First-principles data

rVV10 gives MoW5S3Te9 (P3) (close pair) a pair interaction energy E_int (negative values indicate attraction) of 0.008 eV.